First-principles data

At the r2SCAN level, amorphous Si56Al25Ta19 oxynitride with 29% N (remark: a learned potential made the glass) shows a ΔE$_{form}$ of -2.329 eV atom⁻¹.
According to r2SCAN+D3, a-As$_{0.2}$Se$_{0.472}$S$_{0.328}$ (remark: a learned potential made the glass) has a ΔE$_{form}$ of 0.034 eV atom⁻¹.
At the r2SCAN level, amorphous Si58Y42 oxide (remark: a learned potential made the glass) shows a ΔE$_{form}$ of -3.282 eV atom⁻¹.
According to r2SCAN+D3, a-Ga$_{0.1}$Si$_{0.15}$Se$_{0.75}$ (remark: a learned potential made the glass) has a ΔE$_{form}$ of -0.282 eV atom⁻¹.
According to r2SCAN, a-Si$_{0.58}$Al$_{0.42}$O$_{1.79}$ (remark: a learned potential made the glass) has a ΔE$_{form}$ of -2.970 eV atom⁻¹.
According to r2SCAN, a-SiLaTaO$_{x}$N$_{y}$ (Si:La:Ta = 43:37:20, O:N = 61:39) (remark: a learned potential made the glass) has a ΔE$_{form}$ of -2.466 eV atom⁻¹.
At the r2SCAN level, amorphous Si61Y39 oxide (remark: a learned potential made the glass) shows a ΔE$_{form}$ of -3.246 eV atom⁻¹.
At the r2SCAN level, amorphous Mg46Si29Al14Ta11 oxide (remark: a learned potential made the glass) shows a ΔE$_{form}$ of -2.953 eV atom⁻¹.
According to r2SCAN, amorphous SiTaOx (Si:Ta = 62:38) (remark: a learned potential made the glass) has a ΔE$_{form}$ of -2.921 eV atom⁻¹.
According to r2SCAN, amorphous Si81Sr19 oxide (remark: a learned potential made the glass) has a ΔE$_{form}$ of -2.988 eV atom⁻¹.